According to r2SCAN with HSE06 band edges, Ag vacancy in AgNO3 (space group R3c) (remark: further charges may be stable) has an acceptor ionization energy (0/-1) of 1.35 eV and a trap depth E<sub>c</sub> − E<sub>t</sub> (0/-1) of 2.23 eV.
At the r²SCAN level, monoclinic SrYb<sub>2</sub>(PO<sub>4</sub>)<sub>2</sub>·2H<sub>2</sub>O (space group #12) shows a volume-normalized absorption cross section of a small nanosphere in water (400–700 nm) of 4.7 μm²/μm³ and a volume-normalized absorption cross section of a small nanosphere in water (700–1350 nm) of 3.0 μm²/μm³.
At the r²SCAN level, hexagonal BaMg<sub>6</sub>Zn<sub>4</sub> (space group #187) shows a theoretical density of 3.79 g/cm3, an E<sub>hull</sub> (compound itself excluded from the hull) of 7 meV/atom, an atomization energy per atom of 1.80 eV/atom and an electronic DOS g(E<sub>F</sub>) of 0.38 per eV per atom.
At the r²SCAN level, rhombohedral KClF<sub>2</sub> (space group #166) shows a lowest zone-centre optic mode frequency (negative when imaginary) of 90.80 cm⁻¹, a mean high-frequency relative permittivity of 2.038, a n<sub>∞</sub> (orientational average) of 1.427 and a birefringence (n<sub>e</sub> − n<sub>o</sub>) of 0.268.